DFT results

Crystal, Space group, Case, Theory, Lattice thermal conductivity within one 100 nm grain (a) [W/(m K)], Lattice thermal conductivity within one 100 nm grain (b) [W/(m K)], Lattice thermal conductivity within one 100 nm grain (c) [W/(m K)]
SrGaS3, P-1, calculated at 600 K, r²SCAN, 0.70, 0.98, 0.98